Calculated properties

Compound & Space group & Case & Method & Result \\
\hline
TiPt$_{8}$ & I4/mmm, tetragonal & - & GFN1-xTB (tight binding) & lowest zone-center optical phonon frequency (negative if imaginary) 75.14 cm^-1 \\
CaAl2B2O7 & R32 & Ga substituting for Al, 1 in 8 & MACE-MPA-0 (machine-learned potential) & substitution energy 3.02 eV \\